Compound & Space group & System & Theory & Remark & Result \\
\hline
Cs1 I2 K1 O6 & No. 6 & biaxially strained by -0.75% in the (001) plane & r²SCAN & - & mean atomic volume 19 Å³/atom \\
WTe2 & R3m & - & r2SCAN+rVV10 and r2SCAN & - & frequency of the most intense Raman mode 184 cm-1; percent area of the most intense Raman band 92; scattering efficiency per unit path length and solid angle of the strongest Raman peak 5500 ×10⁻⁹ per cm per sr; total Raman scattering efficiency 6000 ×10⁻⁹ per cm per sr; isotropic average of the electronic dielectric tensor 14.30 \\
diamond (carbon) & - & (111) face, C termination above C & r²SCAN & - & C surface-atom displacement along the outward normal, referenced to the slab center -0.11 angstrom \\
Cu1 K1 Na1 O7 P2 & No. 14 & - & r²SCAN & - & mean atomic volume 14 Å³/atom \\
Pt1 Ru2 Ti3 & No. 123 & - & r²SCAN & - & maximum ρλ over the transport axes 25.2 ×10⁻¹⁶ Ω m² \\
magnesium orthoarsenate & No. 64 & - & r2SCAN shifted to the HSE06 gap & - & refractive index at 589 nm for light polarized along a 1.76; n_b(589 nm) 1.74; real part of the refractive index for E ∥ c at 589 nm 1.74 \\
C4H8N2S3 & No. 4 & P = 3 GPa & MVS & - & computed minimum direct band gap 1.864 eV \\
huntite-type samarium iron borate & - & (10-11) face, O termination above O and Fe and, on the other side, O termination above O and B & r2SCAN+U & - & mean surface excess energy per unit area 0.86 J/m^2; occupied surface-state level above the bulk VBM 0.77 eV; mean surface stress (f_xx + f_yy)/2 (tension positive) 2.2 N/m \\
Cu7 P1 & No. 225 & neutral P vacancy (V_P), cell size N_atoms = 32 & HSE & - & DOS within ~0.4 eV of E_F 0.226 states/eV per atom \\
Al1 Cu1 Mg2 Se4 & No. 121 & F dopant on a Se site (F_Se), at the defect's most favorable μ limit & r2SCAN with HSE06 band edges & - & formation energy at the VBM for charge state +1 0.54 eV; formation energy at the VBM for charge state -1 4.76 eV \\
Be1 Cu1 Ga1 Se3 & No. 8 & Si dopant on a Ga site (Si_Ga) & r2SCAN with HSE06 band edges & further charges may be stable & PL band width W(300 K) for hole capture by the -1 state 0.45 eV \\
Mn1 Nb1 Ru1 Sn1 & No. 216 & - & r²SCAN & - & largest sphere-integrated spin magnetic moment 3.47 μB \\
Ag1 Ca2 Cu2 & No. 127 & - & r²SCAN & - & electric field gradient V_zz at Ca 1.66 ×10²¹ V/m²; (V_xx − V_yy)/V_zz at the Ca site 0.37; Ca NQCC (absolute value) 1.64 MHz; highest Ca NQR frequency 0.347 MHz; electric field gradient V_zz at Cu 4.11 ×10²¹ V/m²; (V_xx − V_yy)/V_zz at the Cu site 0.00 \\
Ag2 Ca1 La2 Sr1 Te6 & No. 6 & - & GGA-PBEsol & - & mean atomic volume 31 Å³/atom \\
amorphous WSi alloy (atomic ratio W:Si = 65:35) & - & - & r²SCAN & a learned potential made the glass; this method failed its lab check & total thermal conductivity (T = 600 K) 8.94 W/(m·K) \\
As1 Cu1 Ge1 Se1 & No. 160 & (10-11) face, half a layer of Se termination above Ge & r²SCAN & - & workfunction 4.6 eV \\